Crystal, Symmetry, Theory, Result
chromium borate, Pnma, HSE06, volume of the unit cell (20 atoms) 177.8 Å³; volume per atom 8.890 Å³
Sc2Se2Te, Immm, SCAN+rVV10, volume of the unit cell 267.4 Å³; number of atoms in the cell 10
VGe2As, R3m, rev-vdW-DF2, "volume of the unit cell (hexagonal axes, 12 atoms) 224.3 Å³"
SrY3Zn2, P4/mmm, PBEsol, volume of the unit cell (Z = 1) 163.8 Å³